When heazlewoodite-type Ni$_3$Se$_2$ is calculated with PBEsol, the calculated band gap is 0.00 eV.

We ran LDA on ordered In$_{0.5}$Al$_{0.5}$MoO$_4$ (space group #164) and found that its calculated band gap is 3.27 eV.

We ran PBEsol on CuCrTe$_4$ (space group #10) (-3% equibiaxial strain in (100)) and found that its calculated band gap is 0.00 eV.

When La3Ru2Ge3 (space group C2/m) (+2% biaxial strain in the (010) plane) is calculated with PBEsol, the calculated band gap is 0.00 eV.

We ran r²SCAN on Ra$_2$As$_6$O$_{11}$ (space group #1) and found that its calculated band gap is 3.82 eV.

Measurements on unstrained CoGe2 (phase not stated) find a band gap of 0 eV (metallic, no gap). We ran PBEsol on CoGe$_2$ (space group #64) (+1.5% equibiaxial strain in (001)) and found that its calculated band gap is 0.00 eV.

When Nb$_2$VCr$_2$N$_5$ (space group #2) (atomic ordering with C2/m symmetry) is calculated with HISS, the calculated band gap is 0.00 eV.

When siderite (FeCO3) (space group R-3c) is calculated with PBE0, the calculated band gap is 4.57 eV.

We ran HSE06 on C$_4$N$_6$ (space group #64) and found that its calculated band gap is 3.10 eV.

We ran HSE06 on Mo$_2$NbZrSiGe (space group #6) (superlattice with 1/1 periodicity) and found that its calculated band gap is 0.00 eV.

As measured, FeYO3 (Pnma) has a band gap of 2.6 eV (n-type electrode). We ran GW (G0W0@r²SCAN) on orthorhombic FeYO$_3$ and found that its calculated band gap is 2.93 eV.

When the (11-20) surface of SrZnBiH (space group P3m1) (11.2 Å film) is calculated with r²SCAN+D4, the calculated band gap is 1.38 eV.

When CrAsP (space group #12) is calculated with HSE06, the calculated band gap is 0.00 eV.

When Sc2V3Rh (space group R-3m) is calculated with OFR2, the calculated band gap is 0.00 eV.

When PbNb$_5$ (space group #65) (+1% equibiaxial strain in (010)) is calculated with HSE06, the calculated band gap is 0.00 eV.

We ran HSE06 on InCu$_2$BTe$_2$Se$_2$ (space group #1) and found that its calculated band gap is 1.57 eV.

When SrMgAg2Si2 (space group C2/m) is calculated with rev-vdW-DF2, the calculated band gap is 0.00 eV.

We ran HSE06+D3 on TlLiBr$_2$Cl$_2$ (space group #8) and found that its calculated band gap is 2.61 eV.

We ran r²SCAN on Cu$_2$Rb$_6$O$_5$ (space group #8) and found that its calculated band gap is 0.94 eV.

We ran r²SCAN+rVV10 on CdHgAgCl$_5$ (space group #15) and found that its calculated band gap is 1.95 eV.

We ran r²SCAN on ordered Cs$_{0.5}$K$_{0.5}$BaSb (space group #187) (superlattice with 2/2 periodicity) and found that its calculated band gap is 0.79 eV.

As measured, Ga2Te3 (sphalerite, F-43m) has a band gap of 1.35 eV (298 K). We ran DD-r²SCANH with spin-orbit coupling on Ga$_2$Te$_3$ (space group #9) and found that its calculated band gap is 1.27 eV.

We ran r²SCAN on Pd4Ru5O12 (space group P2/m) and found that its calculated band gap is 0.00 eV.

We ran rev-vdW-DF2 on PdNb$_6$TaSe (space group #129) and found that its calculated band gap is 0.00 eV.

We ran r²SCAN on Ti4NbCo (space group P4/mmm) and found that its calculated band gap is 0.00 eV.

When GaAuSr (space group #198) is calculated with r²SCAN, the calculated band gap is 0.00 eV.

We ran r²SCAN on PdCrLa$_2$As$_2$O$_2$ (space group #115) and found that its calculated band gap is 0.00 eV.

When SnHfS$_4$ (space group #12) is calculated with r²SCAN+D3(BJ), the calculated band gap is 0.41 eV.

When CePuO5 (space group C2/c) is calculated with r²SCAN+U, the calculated band gap is 1.18 eV.

We ran HSE06 on ZnRbP (space group #187) and found that its calculated band gap is 1.46 eV.

Measurements on ZnSe (cubic, F-43m) find a band gap of 2.67 eV (300 K). When ZnSe (space group P42/mnm) is calculated with GLLB-SC, the calculated band gap is 2.39 eV.

When ordered Mg$_{0.5}$Cd$_{0.25}$Hg$_{0.25}$Te (space group #82) is calculated with HISS+SOC, the calculated band gap is 2.02 eV.